DFT results

YMgAl (space group P$\bar{6}$2m)
functional: DFT (r2SCAN)
unit-cell volume: 213.6 Å³
number of atoms in the cell: 9